formula, symmetry, system, method, remark, result
triclinic C2H6BiN9OS, "P-1, No. 2", mobile holes (h⁺), r2SCAN + SOC, -, highest power factor normalised by the relaxation time at room temperature 6.3 ×10¹⁰ W/(m K² s); highest power factor normalised by the relaxation time at 600 K 8.5 ×10¹⁰ W/(m K² s); highest power factor normalised by the relaxation time at 900 K 8.9 ×10¹⁰ W/(m K² s)
trigonal NiTcI6, "P-31m, No. 162", -, r2SCAN+U+rVV10, -, volume 34.9 Å3/atom
trigonal ScAlTeO6, "P-31c, No. 163", "Mg_Al, at the allowed chemical potentials that minimize its formation energy", r2SCAN with HSE06 band edges, further charges may be stable, formation energy at the VBM for charge state 0 1.98 eV; formation energy at the VBM for charge state -1 3.19 eV
cubic TiMnRuAl, "F-43m, No. 216", -, DFT (PBEsol), -, formation energy -0.49 eV/atom